DFT results

r²SCAN with HSE06 band edges predicts that Cl on O's site in CaO2 (space group C2/c) (in equilibrium with the phases into which the crystal would decompose) has a formation energy with Fermi level in mid gap of 2.24 eV.